Simulation summary

At the r2SCAN + spin-orbit coupling level, AsBiSnSr₂ in P2₁/m shows a band gap E_g including spin-orbit coupling (r2SCAN) of 0.14 eV.
At the r2SCAN + spin-orbit coupling level, SrAlTaO5 in C2/c shows a band gap E_g including spin-orbit coupling (r2SCAN) of 4.37 eV.
According to r2SCAN + spin-orbit coupling, C8H17N3O4 in P21 has a band gap E_g including spin-orbit coupling (r2SCAN) of 5.00 eV.
According to r2SCAN + spin-orbit coupling, C14H12Cl2Te2 in C2/c has a band gap E_g including spin-orbit coupling (r2SCAN) of 2.24 eV.
At the r2SCAN + spin-orbit coupling level, Cs2KGaF6 in Fm-3m shows a band gap E_g including spin-orbit coupling (r2SCAN) of 7.35 eV.
According to r2SCAN + spin-orbit coupling, Cl₆LiNaZn₂ in C2/c has a band gap E_g including spin-orbit coupling (r2SCAN) of 4.73 eV.
At the r2SCAN + spin-orbit coupling level, BrCdIO₂Sn₂ in Cm shows a band gap E_g including spin-orbit coupling (r2SCAN) of 1.87 eV.
According to r2SCAN + spin-orbit coupling, KCd2AlF8 in P2/m has a band gap E_g including spin-orbit coupling (r2SCAN) of 4.26 eV.